DFT results

Crystal, Symmetry, Case, Theory, Remark, Energy of formation [eV/atom]
Ca₂Pt₂Cu, Immm, -, r2SCAN, -, -0.83
Sc₃Hf₂ZrIr₆, Cmmm, -, BEEF-vdW, -, -0.97
BaGdCuTe3, Cmcm, -, r2SCAN, -, -1.47
Pd₈Zn, I4/mmm, -, r2SCAN, -, -0.17
Cm₂GeBr₂, P3̄m1, -, r²SCAN+rVV10, -, -1.51
Rb₂Na₂TeS, P4mm, -, r²SCAN+rVV10, -, -1.23
RbBS₂O₈, P4/ncc, -, r2SCAN, -, -1.81
GeV₂MoO₁₀, P4/n, -, r²SCAN+U, -, -2.07
BaLa2TiO6, C2/m, -, PBEsol, -, -3.16
Fe₀.₂₅Mn₀.₇₅Pt, P4/mmm, statistically disordered mixed crystal, r2SCAN, "One of its two starts of the spins gave no result, and may have been far lower, so its energies are only upper limits", -0.56
Sr₈Fe₂Ru₂O₁₃, C2/m, -, r²SCAN+U, -, -2.47
Hf₄ZnC₂N, R3̄m, -, r2SCAN, -, -1.13
LaMn₂P₂, I4/mmm, -, r2SCAN, -, -1.05
BaAu₂HfS₄, I222, -, MS0, doubtful: it includes the strain energy of another functional's geometry, -1.20
GaBSb₂, P4̄m2, -, MACE-MPA-0 (machine-learned potential), -, 0.21
Zn₃GaAl₄, R3̄m, -, r2SCAN, -, 0.04